Simulation summary

We ran r2SCAN+rVV10 on orthorhombic Ag2NbO3 (space group Pma2, #28) and found that its unit cell volume (Z = 2) is 173.9 Å³.